First-principles data

r2SCAN + spin-orbit coupling predicts that holes in KMo3S3 (P6_3/m, #176) (remark: The undoped crystal's own electrons and holes change the coefficient by 10 μV/K or more up to 10²⁰ per cm³ at 300 K, up to 10²⁰ at 600 K and up to 10²⁰ at 900 K, and the second set's often at heavier doping and lower temperature too. Those values, of which some even have their sign reversed, hang on the overlap, and on giving electrons and holes the same relaxation time. r2SCAN can close a real gap. HSE06 gives these bands no gap) has a highest power factor over relaxation time (600 K) of 0.90 ×10¹⁰ W/(m K² s) and a highest power factor over relaxation time (900 K) of 0.15 ×10¹⁰ W/(m K² s). r2SCAN + spin-orbit coupling gives electrons in Ba3ScTe5 (P6_3/mcm, #193) (remark: The undoped crystal's own electrons and holes change the coefficient by 10 μV/K or more up to 10²¹ per cm³ at 300 K, up to 10²¹ at 600 K and up to 10²¹ at 900 K, and the second set's often at heavier doping and lower temperature too. Those values, of which some even have their sign reversed, hang on the overlap, and on giving electrons and holes the same relaxation time. r2SCAN can close a real gap. HSE06 gives these bands no gap) a highest power factor over relaxation time (300 K) of 0.38 ×10¹⁰ W/(m K² s) and a highest power factor over relaxation time (600 K) of 0.0011 ×10¹⁰ W/(m K² s). HSE06 + spin-orbit coupling gives holes in Ca2(SO3)(SO4) (P-1, #2) (remark: The holes are so heavy that they may hop rather than move in bands, which the calculation assumes) a highest power factor over relaxation time (300 K) of 5.5 ×10¹⁰ W/(m K² s), a highest power factor over relaxation time (600 K) of 6.0 ×10¹⁰ W/(m K² s) and a highest power factor over relaxation time (900 K) of 5.7 ×10¹⁰ W/(m K² s). r2SCAN + spin-orbit coupling gives electrons in CaAu2F12 (C2, #5) (remark: The electrons are so heavy that they may hop rather than move in bands, which the calculation assumes) a highest power factor over relaxation time (300 K) of 8.6 ×10¹⁰ W/(m K² s).